{"formula": "CoPd₃Si₈", "sg": "R3̄m, No. 166", "xc": "PET-OMat-S (machine-learned potential)", "remark": "doubtful: it relaxed to a cell whose proportions differ from the given one's by over 8%", "cell volume (hexagonal axes) [Å³]": 551.5, "number of atoms in the cell": 36}
{"formula": "Ta₂Ru₃", "sg": "Pnma, No. 62", "xc": "revTPSS", "cell volume [Å³]": 303.4, "number of atoms in the cell": 20, "volume per atom [Å³]": 15.17}
{"formula": "Mg2Zn4Se3S2Te", "sg": "P1", "xc": "DFT (PBEsol)", "cell volume (12 atoms) [Å³]": 279.5}
{"formula": "colquiriite-type LiCaGaF₆", "xc": "hybrid DFT (HSE06)", "cell volume (Z = 2) [Å³]": 221.0}
{"formula": "AcTe", "sg": "Fm-3m", "xc": "r2SCAN+rVV10", "cell volume (8 atoms) [Å³]": 296.7}
{"formula": "Ag₆Mn₅FeF₃₆", "sg": "P1̄, No. 2", "xc": "r2SCAN+U", "cell volume (48 atoms) [Å³]": 613.0}
{"formula": "CaPtP", "sg": "P6̄m2, No. 187", "xc": "OFR2", "cell volume [Å³]": 58.67, "number of formula units Z": 1}
{"formula": "Mg2Cd2HgSeTe4", "sg": "Cm", "xc": "MS1", "cell volume [Å³]": 667.3, "number of formula units Z": 2}